Calculated properties

Q: What does r²SCAN give for B2 CoGa?
A: The phonon-limited resistivity at 300 K is 6.6 μΩ cm.

Q: What does GGA-PBEsol give for RhAgCu2 (P4/mmm) (on the lattice of NiAgCu2) (remark: doubtful: the k-mesh, or the interpolation on it, may be too coarse)?
A: The phonon-limited resistivity at 300 K is 8.4 μΩ cm.

Q: What does r²SCAN give for rhombohedral Sc$_2$AsS (R-3m, no. 166)?
A: The phonon-limited resistivity at 300 K is 18.7 μΩ cm.

As measured, Ag (Fm-3m) at ambient pressure has a resistivity of 1.59 μΩ cm (bulk).
Task: estimate the GGA-PBEsol result for dhcp Ag (under 5 GPa).
Answer: phonon-limited resistivity at 300 K 1.6 μΩ cm

Task: estimate the GGA-PBEsol result for tetragonal TiCd (P4/nmm, no. 129) (+1% biaxial strain parallel to (001)).
Answer: phonon-limited resistivity at 300 K 23.4 μΩ cm

Task: estimate the GGA-PBEsol result for trigonal CaLu$_2$BiPo$_2$ (P-3m1, no. 164).
Answer: phonon-limited resistivity at 300 K 30.6 μΩ cm

Q: What does GGA-PBEsol give for tetragonal TiVGe$_2$ (P4/mmm, no. 123) (remark: doubtful)?
A: The phonon-limited resistivity at 300 K is 106.0 μΩ cm.

Q: What does r²SCAN give for hexagonal Ca$_3$PdPt$_2$Cd$_3$ (P-62m, no. 189)?
A: The phonon-limited resistivity at 300 K is 10.9 μΩ cm.